{"formula": "BaCrCoP2", "sg": "I-4m2", "xc": "r²SCAN", "colour CIELAB (L*)": 69, "colour CIELAB (a*)": -1, "colour CIELAB (b*)": 5, "colour CIELAB (C*)": 5}
{"formula": "PtTe", "sg": "R-3m", "xc": "r2SCAN+rVV10", "colour CIELAB (L*)": 83, "colour CIELAB (a*)": -2, "colour CIELAB (b*)": 6, "colour CIELAB (C*)": 7}
{"formula": "tetragonal La2MgPt3Ga4", "sg": "P-4m2, no. 115", "xc": "r²SCAN", "colour CIELAB (L*)": 77, "colour CIELAB (a*)": 3, "colour CIELAB (b*)": 2, "colour CIELAB (C*)": 3}
{"formula": "triclinic Zr6ZnO", "sg": "P-1, no. 2", "xc": "r²SCAN", "colour CIELAB (L*)": 79, "colour CIELAB (a*)": 1, "colour CIELAB (b*)": 1, "colour CIELAB (C*)": 1}
{"formula": "tetragonal CaCuGaGe2", "sg": "I-4m2, no. 119", "xc": "r²SCAN", "colour CIELAB (L*)": 79, "colour CIELAB (a*)": -5, "colour CIELAB (b*)": -1, "colour CIELAB (C*)": 5}
{"formula": "SrPdSn2Si", "sg": "I4mm", "xc": "r²SCAN", "colour CIELAB (L*)": 78, "colour CIELAB (a*)": -1, "colour CIELAB (b*)": -5, "colour CIELAB (C*)": 5}
{"formula": "tetragonal NdNi2Sb2", "sg": "P4/nmm, no. 129", "xc": "r²SCAN", "colour CIELAB (L*)": 77, "colour CIELAB (a*)": -1, "colour CIELAB (b*)": 5, "colour CIELAB (C*)": 5}
{"formula": "SrRu4As12 skutterudite", "xc": "r²SCAN", "colour CIELAB (L*)": 74, "colour CIELAB (a*)": -4, "colour CIELAB (b*)": -2, "colour CIELAB (C*)": 5}
{"formula": "orthorhombic Nb6GaC4", "sg": "Cmcm, no. 63", "xc": "r²SCAN", "colour CIELAB (L*)": 77, "colour CIELAB (a*)": -1, "colour CIELAB (b*)": 3, "colour CIELAB (C*)": 3}
{"formula": "tetragonal Ba2Ag3AuBi4", "sg": "P-4m2, no. 115", "xc": "r2SCAN+rVV10", "colour CIELAB (L*)": 75, "colour CIELAB (a*)": -3, "colour CIELAB (b*)": -2, "colour CIELAB (C*)": 4}
{"formula": "CaLa2RuC4", "sg": "C2/m", "xc": "r²SCAN", "colour CIELAB (L*)": 71, "colour CIELAB (a*)": 3, "colour CIELAB (b*)": 5, "colour CIELAB (C*)": 5}
{"formula": "L12 LuAl3", "xc": "r²SCAN", "colour CIELAB (L*)": 83, "colour CIELAB (a*)": -2, "colour CIELAB (b*)": 0.00, "colour CIELAB (C*)": 2}
{"formula": "monoclinic Ba3Ag2Ge2", "sg": "C2/m, no. 12", "xc": "r²SCAN", "colour CIELAB (L*)": 73, "colour CIELAB (a*)": -6, "colour CIELAB (b*)": 7, "colour CIELAB (C*)": 9}
{"formula": "LaAg2GaAl", "sg": "P4/nmm", "xc": "r²SCAN", "colour CIELAB (L*)": 80, "colour CIELAB (a*)": -2, "colour CIELAB (b*)": 8, "colour CIELAB (C*)": 8}
{"formula": "orthorhombic LaRuCu", "sg": "Imma, no. 74", "xc": "r²SCAN", "colour CIELAB (L*)": 80, "colour CIELAB (a*)": 1, "colour CIELAB (b*)": -1, "colour CIELAB (C*)": 1}
{"formula": "monoclinic Ba4IrAg2", "sg": "C2/m, no. 12", "xc": "r²SCAN", "colour CIELAB (L*)": 73, "colour CIELAB (a*)": 2, "colour CIELAB (b*)": 0.00, "colour CIELAB (C*)": 2}
{"formula": "tetragonal ZrTi5Mn4", "sg": "P4/mmm, no. 123", "xc": "r²SCAN", "colour CIELAB (L*)": 76, "colour CIELAB (a*)": 1, "colour CIELAB (b*)": 0.00, "colour CIELAB (C*)": 1}
{"formula": "tetragonal CaPtAs", "sg": "I41md, no. 109", "xc": "r²SCAN", "colour CIELAB (L*)": 71, "colour CIELAB (a*)": 4, "colour CIELAB (b*)": 6, "colour CIELAB (C*)": 7}
{"formula": "CaCuAuP", "sg": "P4/nmm", "xc": "r²SCAN", "colour CIELAB (L*)": 70, "colour CIELAB (a*)": -1, "colour CIELAB (b*)": 6, "colour CIELAB (C*)": 6}
{"formula": "monoclinic BaCu2Zn2", "sg": "C2/c, no. 15", "xc": "r²SCAN", "colour CIELAB (L*)": 80, "colour CIELAB (a*)": 3, "colour CIELAB (b*)": 7, "colour CIELAB (C*)": 7}
{"formula": "trigonal CrFe2", "sg": "P-3m1, no. 164", "xc": "r²SCAN", "colour CIELAB (L*)": 80, "colour CIELAB (a*)": 0.00, "colour CIELAB (b*)": -2, "colour CIELAB (C*)": 2}
{"formula": "orthorhombic Y4SnCBi", "sg": "Cmcm, no. 63", "xc": "r²SCAN", "colour CIELAB (L*)": 70, "colour CIELAB (a*)": -2, "colour CIELAB (b*)": 2, "colour CIELAB (C*)": 3}
{"formula": "triclinic Ti2Ta4Nb", "sg": "P-1, no. 2", "xc": "r²SCAN", "colour CIELAB (L*)": 75, "colour CIELAB (a*)": 4, "colour CIELAB (b*)": 1, "colour CIELAB (C*)": 4}
{"formula": "hexagonal HfPo", "sg": "P63/mmc, no. 194", "xc": "r²SCAN", "colour CIELAB (L*)": 78, "colour CIELAB (a*)": -1, "colour CIELAB (b*)": 5, "colour CIELAB (C*)": 5}
{"formula": "tetragonal Ca2Ag3AlGe4", "sg": "P-4m2, no. 115", "xc": "r²SCAN", "colour CIELAB (L*)": 72, "colour CIELAB (a*)": 5, "colour CIELAB (b*)": -4, "colour CIELAB (C*)": 7}
{"formula": "tetragonal Ta2W2Ru", "sg": "I4/mmm, no. 139", "xc": "r²SCAN", "colour CIELAB (L*)": 80, "colour CIELAB (a*)": 0.00, "colour CIELAB (b*)": -1, "colour CIELAB (C*)": 1}
{"formula": "orthorhombic Y2As", "sg": "Pnma, no. 62", "xc": "r2SCAN+rVV10", "colour CIELAB (L*)": 66, "colour CIELAB (a*)": 8, "colour CIELAB (b*)": -2, "colour CIELAB (C*)": 9}
{"formula": "tetragonal TiPt12In3", "sg": "P4/mmm, no. 123", "xc": "r²SCAN", "colour CIELAB (L*)": 85, "colour CIELAB (a*)": -2, "colour CIELAB (b*)": 4, "colour CIELAB (C*)": 5}
{"formula": "Sc3Sb2Se", "sg": "Immm", "xc": "r²SCAN", "colour CIELAB (L*)": 69, "colour CIELAB (a*)": 0.00, "colour CIELAB (b*)": -1, "colour CIELAB (C*)": 1}
{"formula": "tetragonal La2MgAg3Al4", "sg": "P-4m2, no. 115", "xc": "r²SCAN", "colour CIELAB (L*)": 78, "colour CIELAB (a*)": 3, "colour CIELAB (b*)": 0.00, "colour CIELAB (C*)": 3}
{"formula": "tetragonal MgZr2Ir3", "sg": "P4/mmm, no. 123", "xc": "r²SCAN", "colour CIELAB (L*)": 77, "colour CIELAB (a*)": 4, "colour CIELAB (b*)": 4, "colour CIELAB (C*)": 6}
{"formula": "orthorhombic SrLa5Ag6", "sg": "Cmmm, no. 65", "xc": "r²SCAN", "colour CIELAB (L*)": 77, "colour CIELAB (a*)": -8, "colour CIELAB (b*)": 10, "colour CIELAB (C*)": 13}